At the r²SCAN level, GaNa2Tl (space group F-43m) shows a cell volume (16 atoms) of 366.6 Å³. At the GGA-PBEsol level, Mg4O8SnTi (space group P2/m) shows a cell volume of 149.2 Å³ and a number of atoms in the cell of 14. At the PBE+D3 level, GeC (space group R-3m) shows a cell volume (hexagonal axes) of 198.3 Å³ and a number of formula units Z of 6. At the r²SCAN level, La2O6PbTi (space group R-3) shows a cell volume (hexagonal axes) of 449.1 Å³, a number of formula units Z of 3 and a volume per atom of 14.97 Å³. According to GGA-PBEsol, CCu3 (space group P6322) has a cell volume of 85.55 Å³ and a number of atoms in the cell of 8. At the r²SCAN level, Be13Pa (space group Fm-3c) shows a cell volume (Z = 8) of 1063 Å³. According to r²SCAN, Cu4Si (space group Im-3m) has a cell volume (Z = 2) of 147.8 Å³. According to r²SCAN+rVV10, MnRhSe4 (space group P2/m) has a cell volume of 120.1 Å³, a number of atoms in the cell of 6 and a volume per atom of 20.01 Å³.